Simulation summary

Task: estimate the r2SCAN+rVV10 result for C16H12FIO2S in P-1.
Answer: electrons per atom (filled shells, S 3p) 2.7, band centre from the valence band top (filled shells, S 3p) -5.21 eV, electrons per atom (filled shells, I 5p) 5.0, band centre from the valence band top (filled shells, I 5p) -1.58 eV, electrons per atom (filled shells, F 2p) 5.2 and band centre from the valence band top (filled shells, F 2p) -6.23 eV

Task: estimate the r2SCAN+rVV10 result for Eu2 Ge1 Se4 in P2₁, No. 4.
Answer: electrons per atom (filled shells, Se 4p) 4.5 and band centre from the valence band top (filled shells, Se 4p) -3.66 eV

Task: estimate the r2SCAN+rVV10 result for C₁₄H₁₄Mn₂NO₈P in P1̄, No. 2.
Answer: electrons per atom (filled shells, N 2p) 3.7, band centre from the valence band top (filled shells, N 2p) -5.48 eV, electrons per atom (filled shells, H 1s) 0.7, band centre from the valence band top (filled shells, H 1s) -4.71 eV, electrons per atom (filled shells, Mn 3d) 6.1 and band centre from the valence band top (filled shells, Mn 3d) -1.76 eV

Q: What does r2SCAN give for NiRhP6 in C2/m?
A: The electrons per atom (filled shells, Ni 3d) is 8.7, the band centre from the Fermi level (filled shells, Ni 3d) is -3.46 eV, the electrons per atom (filled shells, Rh 4d) is 8.1, the band centre from the Fermi level (filled shells, Rh 4d) is -4.12 eV, the electrons per atom (filled shells, P 3p) is 3.4 and the band centre from the Fermi level (filled shells, P 3p) is -4.98 eV.

Q: What does r2SCAN+rVV10 give for Br6 Ga1 Li1 Pb2 in R3, No. 146?
A: The electrons per atom (filled shells, Pb 6s) is 2.0, the band centre from the valence band top (filled shells, Pb 6s) is -7.13 eV, the electrons per atom (filled shells, Pb 6p) is 1.3, the electrons per atom (filled shells, Ga 4s) is 2.0, the band centre from the valence band top (filled shells, Ga 4s) is -2.92 eV and the electrons per atom (filled shells, Ga 4p) is 0.9.

Q: What does r2SCAN give for MnCuGa in P63/mmc?
A: The electrons per atom (filled shells, Ga 4p) is 2.9 and the band centre from the Fermi level (filled shells, Ga 4p) is -3.54 eV.

Q: What does r2SCAN give for Ba1 H8 Mg2 Os1 in P4₂/mmc, No. 131?
A: The electrons per atom (filled shells, Ba 5p) is 6.0, the band centre from the valence band top (filled shells, Ba 5p) is -12.03 eV, the electrons per atom (filled shells, Os 5d) is 7.6, the band centre from the valence band top (filled shells, Os 5d) is -1.30 eV, the electrons per atom (filled shells, H 1s) is 1.4 and the band centre from the valence band top (filled shells, H 1s) is -3.14 eV.

Task: estimate the r2SCAN+rVV10 result for Ag(C₆H₄N₂)₂(NO₃) in C2, No. 5.
Answer: electrons per atom (filled shells, N 2p) 3.0, band centre from the valence band top (filled shells, N 2p) -5.03 eV, electrons per atom (filled shells, H 1s) 0.6 and band centre from the valence band top (filled shells, H 1s) -6.58 eV

Task: estimate the r2SCAN result for Al5 Au7 Y1 in Imm2, No. 44.
Answer: electrons per atom (filled shells, Y 4d) 2.2, band centre from the Fermi level (filled shells, Y 4d) -3.19 eV, electrons per atom (filled shells, Au 5d) 9.6, band centre from the Fermi level (filled shells, Au 5d) -5.38 eV, electrons per atom (filled shells, Al 3p) 2.5 and band centre from the Fermi level (filled shells, Al 3p) -4.53 eV

Task: estimate the r2SCAN result for Cu14AuGe in Amm2.
Answer: electrons per atom (filled shells, Ge 4p) 3.4 and band centre from the Fermi level (filled shells, Ge 4p) -4.66 eV

Q: What does r2SCAN give for As4 Pd4 Zr3 in Pm, No. 6?
A: The electrons per atom (filled shells, Zr 4d) is 3.0, the band centre from the Fermi level (filled shells, Zr 4d) is -2.91 eV, the electrons per atom (filled shells, Pd 4d) is 9.2, the band centre from the Fermi level (filled shells, Pd 4d) is -3.67 eV, the electrons per atom (filled shells, As 4s) is 1.6 and the band centre from the Fermi level (filled shells, As 4s) is -11.98 eV.

Task: estimate the r2SCAN+U result for F6 Na1 Pu2 in I4/mmm, No. 139.
Answer: electrons per atom (filled shells, Pu 6d) 0.8, band centre from the Fermi level (filled shells, Pu 6d) -8.34 eV, electrons per atom (filled shells, Pu 5f) 5.6, band centre from the Fermi level (filled shells, Pu 5f) -1.42 eV, electrons per atom (filled shells, F 2p) 5.5 and band centre from the Fermi level (filled shells, F 2p) -7.72 eV

Q: What does r2SCAN give for Ca6 Ga1 Sn2 in P6̄2m, No. 189?
A: The electrons per atom (filled shells, Ga 4s) is 1.6, the band centre from the Fermi level (filled shells, Ga 4s) is -5.82 eV, the electrons per atom (filled shells, Ga 4p) is 3.8, the band centre from the Fermi level (filled shells, Ga 4p) is -1.00 eV, the electrons per atom (filled shells, Sn 5s) is 1.7 and the band centre from the Fermi level (filled shells, Sn 5s) is -6.89 eV.

Q: What does r2SCAN give for Au7 Bi2 In2 Sn1 in C2/m, No. 12?
A: The electrons per atom (filled shells, Bi 6p) is 3.2 and the band centre from the Fermi level (filled shells, Bi 6p) is -3.08 eV.

Task: estimate the r2SCAN+U result for Ce1 Cr1 F5 in C2/c, No. 15.
Answer: electrons per atom (filled shells, Ce 5d) 0.9, band centre from the valence band top (filled shells, Ce 5d) -6.44 eV, electrons per atom (filled shells, Ce 4f) 1.2, band centre from the valence band top (filled shells, Ce 4f) -0.55 eV, electrons per atom (filled shells, Cr 3d) 4.3 and band centre from the valence band top (filled shells, Cr 3d) -1.60 eV

Q: What does r2SCAN+rVV10 give for Rb2U2NpS6 in C2/m?
A: The electrons per atom (filled shells, Rb 4p) is 6.0, the band centre from the Fermi level (filled shells, Rb 4p) is -12.07 eV, the electrons per atom (filled shells, U 6d) is 2.2, the electrons per atom (filled shells, U 5f) is 3.0, the band centre from the Fermi level (filled shells, U 5f) is -0.82 eV and the electrons per atom (filled shells, Np 6d) is 1.9.

Q: What does r2SCAN give for B2 Cd1 O6 Zn2 in P1, No. 1?
A: The electrons per atom (filled shells, Cd 4d) is 9.9, the band centre from the valence band top (filled shells, Cd 4d) is -6.54 eV, the electrons per atom (filled shells, Zn 3d) is 9.9, the band centre from the valence band top (filled shells, Zn 3d) is -4.41 eV, the electrons per atom (filled shells, B 2p) is 1.0 and the band centre from the valence band top (filled shells, B 2p) is -4.76 eV.

Q: What does r2SCAN+rVV10 give for C₁₂H₁₃CdNO₆S₂ in P2₁, No. 4?
A: The electrons per atom (filled shells, C 2p) is 2.7, the band centre from the valence band top (filled shells, C 2p) is -4.71 eV, the electrons per atom (filled shells, O 2p) is 4.8, the band centre from the valence band top (filled shells, O 2p) is -3.48 eV, the electrons per atom (filled shells, S 3p) is 2.7 and the band centre from the valence band top (filled shells, S 3p) is -3.76 eV.

Q: What does r2SCAN give for ordered Ni₃Ge₀.₅Si₀.₅ in P4/mmm, No. 123?
A: The electrons per atom (filled shells, Ni 3d) is 8.9, the band centre from the Fermi level (filled shells, Ni 3d) is -2.08 eV, the electrons per atom (filled shells, Ge 4s) is 1.5, the band centre from the Fermi level (filled shells, Ge 4s) is -10.17 eV, the electrons per atom (filled shells, Ge 4p) is 3.2 and the band centre from the Fermi level (filled shells, Ge 4p) is -4.92 eV.

Task: estimate the r2SCAN+U result for K3Pu2O5F2 in P-1.
Answer: electrons per atom (filled shells, K 3p) 6.0, band centre from the valence band top (filled shells, K 3p) -12.78 eV, electrons per atom (filled shells, Pu 6d) 1.5, band centre from the valence band top (filled shells, Pu 6d) -3.42 eV, electrons per atom (filled shells, Pu 5f) 4.7 and band centre from the valence band top (filled shells, Pu 5f) -1.65 eV

Task: estimate the r2SCAN result for C3 Nb4 Y2 Zn3 in C2/c, No. 15.
Answer: electrons per atom (filled shells, C 2p) 3.2 and band centre from the Fermi level (filled shells, C 2p) -3.80 eV

Task: estimate the r2SCAN result for C1 Ga1 N1 Nb3 in P3̄m1, No. 164.
Answer: electrons per atom (filled shells, C 2p) 3.2, band centre from the Fermi level (filled shells, C 2p) -4.66 eV, electrons per atom (filled shells, N 2p) 4.0 and band centre from the Fermi level (filled shells, N 2p) -6.61 eV

Task: estimate the r2SCAN result for Al1 Zn1 in P4/nmm, No. 129.
Answer: electrons per atom (filled shells, Zn 3d) 10, band centre from the Fermi level (filled shells, Zn 3d) -7.92 eV, electrons per atom (filled shells, Al 3p) 2.5 and band centre from the Fermi level (filled shells, Al 3p) -4.54 eV

Task: estimate the r2SCAN result for Co1 Ni3 Si4 Y2 in P4̄m2, No. 115.
Answer: electrons per atom (filled shells, Si 3p) 3.0 and band centre from the Fermi level (filled shells, Si 3p) -3.69 eV

Task: estimate the r2SCAN result for CaAgO2 in Pmma.
Answer: electrons per atom (filled shells, Ag 4d) 9.5, band centre from the Fermi level (filled shells, Ag 4d) -4.03 eV, electrons per atom (filled shells, O 2p) 5.2 and band centre from the Fermi level (filled shells, O 2p) -3.14 eV

Q: What does r2SCAN give for Ba8Y3Pt4O18 in Pm-3m?
A: The electrons per atom (filled shells, Ba 5p) is 5.9, the band centre from the Fermi level (filled shells, Ba 5p) is -12.55 eV, the electrons per atom (filled shells, Y 4d) is 1.4, the band centre from the Fermi level (filled shells, Y 4d) is -3.62 eV, the electrons per atom (filled shells, Pt 5d) is 8.0 and the band centre from the Fermi level (filled shells, Pt 5d) is -3.18 eV.

Task: estimate the r2SCAN+rVV10 result for Tl2BaSn2Se4 in C2/m.
Answer: electrons per atom (filled shells, Tl 6s) 1.9, band centre from the valence band top (filled shells, Tl 6s) -5.58 eV, electrons per atom (filled shells, Tl 6p) 1.0, electrons per atom (filled shells, Ba 5p) 6.0, band centre from the valence band top (filled shells, Ba 5p) -13.52 eV and electrons per atom (filled shells, Sn 5s) 1.6

Q: What does r2SCAN give for Ag4 Al5 Ca2 in Fmmm, No. 69?
A: The electrons per atom (filled shells, Ag 4d) is 9.8, the band centre from the Fermi level (filled shells, Ag 4d) is -5.73 eV, the electrons per atom (filled shells, Al 3p) is 2.7 and the band centre from the Fermi level (filled shells, Al 3p) is -3.06 eV.

Q: What does r2SCAN give for Ga4 Mo1 Rh5 in P4/mmm, No. 123?
A: The electrons per atom (filled shells, Ga 4p) is 2.1 and the band centre from the Fermi level (filled shells, Ga 4p) is -4.78 eV.

Q: What does r2SCAN give for LaMgAu4In2 in R-3m?
A: The electrons per atom (filled shells, La 5d) is 2.1, the band centre from the Fermi level (filled shells, La 5d) is -2.53 eV, the electrons per atom (filled shells, La 4f) is 0.2, the band centre from the Fermi level (filled shells, La 4f) is -2.17 eV, the electrons per atom (filled shells, Au 5d) is 9.7 and the band centre from the Fermi level (filled shells, Au 5d) is -4.88 eV.

Task: estimate the r2SCAN result for Sillén X1 phase BaBiO₂Br.
Answer: electrons per atom (filled shells, Ba 5p) 5.9, band centre from the valence band top (filled shells, Ba 5p) -10.92 eV, electrons per atom (filled shells, Bi 6s) 1.6, band centre from the valence band top (filled shells, Bi 6s) -8.20 eV, electrons per atom (filled shells, Bi 6p) 1.5 and band centre from the valence band top (filled shells, Bi 6p) -2.94 eV

Task: estimate the r2SCAN+U result for Ag1 Cr4 Cu3 O12 in Im3̄, No. 204.
Answer: electrons per atom (filled shells, O 2p) 4.9 and band centre from the Fermi level (filled shells, O 2p) -3.92 eV